We ran DFT (r2SCAN) on CrGa₄Ge in I4/m and found that its largest atomic moment is 2.07 μB, its magnetisation is 0.00 T, its size of the spin polarisation at Fermi level is 0.00 % and its lead of parallel spins over the best other order is -117 meV per magnetic atom.

When a Se vacancy in ordered MgSe₀.₇₅S₀.₂₅ in Pmn2₁ (2a (0, 0.16, 0.62)) is calculated with DD-RSH-CAM (remark: further charges may be stable), the transition level above valence band (+2/0) is 2.93 eV, the transition level below conduction band (+2/0) is 1.88 eV, the transition level above valence band (0/-1) is 4.57 eV and the transition level below conduction band (0/-1) is 0.25 eV.